DFT results

LaY2InC [P4/mmm]; DFT-r2SCAN (remark: metallic, and in good metals electrons carry most of the heat); bulk over shear modulus: 1.30; longitudinal sound speed: 5.04 km/s; transverse sound speed: 3.11 km/s; mean sound speed: 3.43 km/s; Debye temperature: 346 K; minimum lattice thermal conductivity: 0.72 W/(m K)
SrLaCoMnO6 [Cm]; r2SCAN+U; nearest neighbours (Co–O): 1.88 Å; nearest neighbours (Mn–O): 1.90 Å; nearest neighbours (La–O): 2.50 Å; nearest neighbours (Sr–O): 2.53 Å
Zr3Fe2Ga4 [C2/m]; DFT-r2SCAN; volume: 17.0 Å³/atom
C4H14CdCl2N2O5S [P21]; r2SCAN+rVV10; mean Bader basin volume (N): 10.8 Å³; mean Bader basin volume (H): 4.3 Å³; mean Bader basin volume (Cd): 15.3 Å³; mean Bader basin volume (C): 7.7 Å³; mean Bader basin volume (O): 17.0 Å³; mean Bader basin volume (S): 3.5 Å³
Sc4Ir2Zn [R-3m]; DFT-HSE06; computed band gap: 0.00 eV
YIrGa4 [Cmcm]; DFT-r2SCAN; bulk modulus: 104 GPa
C36H44 [P-1]; DFT-HSE06; computed least direct gap: 3.09 eV; computed band gap with spin-orbit coupling: 3.02 eV
BiAuS2 [R-3m]; r2SCAN+rVV10; gap slope with pressure: 94.6 meV/GPa; computed gap slope with log volume: -4.13 eV; computed least direct gap slope with log volume: -4.02 eV; hydrostatic bulk modulus: 43.7 GPa